formula, space group, theory, result
YScCu2, "Fm-3m, No. 225", PBE, unit cell volume 306.6 Å³; number of formula units Z 4; volume per atom 19.16 Å³
Cu2MgSnS4, I-42m, HSEsol, unit cell volume (Z = 2) 324.3 Å³